Computed values

Crystal, Symmetry, Functional, Remark, Result
HfZrS₆, Pm, r2SCAN+rVV10 and r2SCAN, signs depend on the cell's orientation, piezoelectric constant e11 0.00 C/m2; piezoelectric constant e12 0.00 C/m2; piezoelectric constant e13 0.01 C/m2; piezoelectric constant e15 0.01 C/m2; piezoelectric constant e24 0.00 C/m2; piezoelectric constant e26 0.00 C/m2
NaYMgWO₆, P2₁, DFT (r2SCAN), signs depend on the cell's orientation, piezoelectric constant e14 -0.01 C/m2; piezoelectric constant e16 0.38 C/m2; piezoelectric constant e21 0.61 C/m2; piezoelectric constant e22 0.44 C/m2; piezoelectric constant e23 0.43 C/m2; piezoelectric constant e25 -0.16 C/m2
CdZnSe₂, R3m, r2SCAN+rVV10 and r2SCAN, signs depend on the cell's orientation, piezoelectric constant e15 -0.10 C/m2; piezoelectric constant e22 -0.09 C/m2; piezoelectric constant e31 -0.08 C/m2; piezoelectric constant e33 0.14 C/m2
SrCaNiWO₆, Pc, r2SCAN+U and HSE06, signs depend on the cell's orientation, piezoelectric constant e11 -0.33 C/m2; piezoelectric constant e12 -0.03 C/m2; piezoelectric constant e13 0.19 C/m2; piezoelectric constant e15 0.12 C/m2; piezoelectric constant e24 -0.24 C/m2; piezoelectric constant e26 -0.05 C/m2